First-principles data

| formula | symmetry | measured | functional | constant-volume heat capacity at 50 K [J/(mol K)] | constant-volume heat capacity at 100 K [J/(mol K)] | constant-volume heat capacity at 200 K [J/(mol K)] | constant-volume heat capacity at 298 K [J/(mol K)] | constant-volume heat capacity at 600 K [J/(mol K)] | constant-volume heat capacity at 1000 K [J/(mol K)] |
|---|---|---|---|---|---|---|---|---|---|
| TaCl4 | C2/m, monoclinic | TaCl4 (phase not stated): heat capacity 28.64 cal/(mol K) | r²SCAN+rVV10 | 35.0 | 70.5 | 103.5 | 114.0 | 122.0 | 123.5 |
| HoSF | P4/nmm, tetragonal | - | DFT-r2SCAN | 13.8 | 36.3 | 59.4 | 67.2 | 72.9 | 74.1 |
| AlSiTe3 | P-31m | - | r²SCAN+rVV10 | 46.5 | 80.0 | 106.5 | 115.5 | 122.0 | 124.0 |
| Ba2Ir3O9 | I23, cubic | - | DFT-r2SCAN | 56 | 118 | 216 | 270 | 325 | 340 |
| MgVO2 | Fd-3m, cubic | - | r²SCAN+U | 3.2 | 20.0 | 56.8 | 75.6 | 92.8 | 97.2 |
| Ga2Al2GeO8 | C2/m, monoclinic | - | DFT-r2SCAN | 16 | 68 | 162 | 221 | 290 | 311 |
| RbNbO(AsO4)Cl | P4/nmm, tetragonal | - | DFT-r2SCAN | 54.9 | 99.9 | 148.5 | 173.7 | 206.1 | 216.9 |
| LaYO2Se | P2_1/m, monoclinic | - | DFT-r2SCAN | 28.5 | 60.5 | 94.0 | 108.0 | 120.0 | 123.0 |